Computed values

CuAl₀.₂₅Ga₀.₇₅Te₂ (I4̄2d, No. 122), randomly mixed alloy; HSE; gap from the valence-band maximum to the conduction-band edge at zone-boundary k = (0.5, 0.5, 0): 1.67 eV; energy gap E_g from the VBM to the CB valley at k ≈ (0.06, 0, 1): 1.83 eV
GaSb₀.₁₁₁As₀.₈₈₉ (F4̄3m, No. 216), randomly mixed alloy; HSE; E_c(L) − E_VBM: 1.61 eV